Simulation summary

Calculations on RuIr2Ge (space group Fm-3m) with TM (remark: another spin order may be lower) yield a total magnetic moment of 2.29 μB/formula unit. Calculations on Cs3Ge3As (space group #160) with HSE06 hybrid DFT yield a total spin moment of 0.00 μB/formula unit. With r2SCAN meta-GGA, we obtain for La3YCo (space group C2/m) a net magnetic moment of 0.00 μB per formula unit. With HSE06 hybrid DFT, we obtain for Ag2ZnSiO4 (space group #7) a net magnetic moment of 0.00 μB per formula unit. With rev-vdW-DF2, we obtain for VPt4S6Se4 (space group #156) (remark: another spin order may be lower) a net magnetic moment of 1.23 μB/formula unit. Calculations on B9O (space group #12) with r2SCAN meta-GGA yield a total magnetic moment of 0.00 μB/formula unit. With r2SCAN meta-GGA, we obtain for Y2BeO4 (space group #14) a total magnetic moment per formula unit of 0.00 μB. With HSE06 hybrid DFT, we obtain for Ba3SiO (space group #176) a total spin moment of 0.00 μB per formula unit.